First-principles data

[r2SCAN+U] Zn3Mn2Ta6O20 (space group P1): effective density of valence states at 300 K = 4.7e+20 per cm³, distance to the next valence band of its spin = 0.29 eV, distance to the valence top of the other spin = 0.03 eV
[r2SCAN+U+rVV10] KScCrCl6 (space group C2/c): effective density of valence states at 300 K = 8.6e+20 per cm³, distance to the next valence band of its spin = 0.00 eV, distance to the valence top of the other spin = 2.48 eV
[r2SCAN] RbKF6 (space group C2/m): effective density of valence states at 300 K = 4.5e+20 per cm³, distance to the next valence band of its spin = 0.00 eV, distance to the valence top of the other spin = 0.40 eV
[r2SCAN+U] Tl2UI4F2 (space group C2/m): effective density of valence states at 300 K = 4.3e+19 per cm³, distance to the next valence band of its spin = 0.17 eV, distance to the valence top of the other spin = 0.53 eV
[r2SCAN+U] Na2VO(SO4)2 (space group P212121): effective density of valence states at 300 K = 6.3e+20 per cm³, distance to the next valence band of its spin = 0.00 eV, distance to the valence top of the other spin = 0.95 eV
[r2SCAN+U] BaMn3(PO4)3 (space group Imma): effective density of valence states at 300 K = 9.7e+19 per cm³, distance to the next valence band of its spin = 0.00 eV, distance to the valence top of the other spin = 1.35 eV
[r2SCAN+rVV10] KCeSe2 (space group R-3m): effective density of valence states at 300 K = 2.7e+21 per cm³, distance to the next valence band of its spin = 1.61 eV, distance to the valence top of the other spin = 1.56 eV
[r2SCAN] EuY(BO3)2 (space group R-3): effective density of valence states at 300 K = 4.4e+19 per cm³, distance to the next valence band of its spin = 0.27 eV, distance to the valence top of the other spin = 0.51 eV